First-principles data

Formula & Symmetry & System & Theory & Remark & Result \\
\hline
C2H7N7O3 & Fdd2 & - & r2SCAN+rVV10 & - & distance to the next valence band 0.00 eV \\
Mo2Ir3B5 & Imm2 & neutral B vacancy (site 3 of 3), supercell of 50 atoms & HSE06 hybrid DFT & - & density of states within about 0.4 eV of the Fermi level 0.257 states/eV per atom \\
Y5ZrN6 & C2/m & - & r2SCAN meta-GGA & - & reflectance (450 nm) 26 %; reflectance (550 nm) 19 %; reflectance (633 nm) 11 %; reflectance (650 nm) 10 % \\
BaIrAl & P4/nmm & - & r2SCAN+rVV10 & - & mean surface energy of the equilibrium shape 0.54 J/m²; share of the equilibrium shape on its main form of face 66 %; flatness of the equilibrium shape 3.76; elongation of the equilibrium shape 1; sphericity of the equilibrium shape 0.69; formation energy of a 5 nm particle -0.428 eV per atom \\
B-Ta2O5 & C2/c & B on O's site, site 8f at 0.11 0.45 0.97 & r2SCAN with HSE06 band edges & further charges may be stable & zero phonon line (hole capture at charge 0) 3.92 eV; relaxation energy (hole capture at charge 0) 0.67 eV; mean phonon energy (hole capture at charge 0) 70 meV; lower bound on the Huang Rhys factor (hole capture at charge 0) 9.6; classical barrier to nonradiative capture (hole capture at charge 0) 3.95 eV \\
AgAlO2 & P6_3/mmc & Sr-on-Ag substitution & HSE06 hybrid DFT & further charges may be stable & transition level above valence band (+1/0) 2.77 eV; transition level below conduction band (+1/0) 0.07 eV \\
Li2CdTiO4 & Pmn2_1 & - & HSE06 hybrid DFT & - & calculated band gap 4.77 eV \\
Be4Te3Se & P-4m2 & calculated at 300 K & r2SCAN meta-GGA & - & frequency below which heat is carried in 100 nm grains (50%) 93 cm-1; frequency below which heat is carried in 100 nm grains (90%) 141 cm-1 \\
C17H18O3 & P-1 & - & r2SCAN+rVV10 & - & energy above hull 191 meV/atom; cohesive energy 4.94 eV/atom; density 1.37 g/cm³ \\
In5P2As3 & I-4m2 & on the lattice of In5P2Sb3 & r2SCAN meta-GGA & - & lowest optical phonon at the zone centre (negative if imaginary) 45.97 cm⁻¹ \\
Co(O2)F2 & P2/c & - & r2SCAN+U+rVV10 shifted to the HSE06 gap & - & onset of direct absorption at 1 per μm 4.47 eV; onset of direct absorption at 10 per μm 4.50 eV; direct absorption at 589 nm 0.00 per μm; efficiency of an ideal solar cell 0.5 μm thick by direct absorption 0.0 % \\
MgScCu4 & F-43m & -1% [111] uniaxial strain & SevenNet-l3i5 (machine-learned potential) & - & lowest optical phonon at the zone centre (negative if imaginary) 90.25 cm⁻¹ \\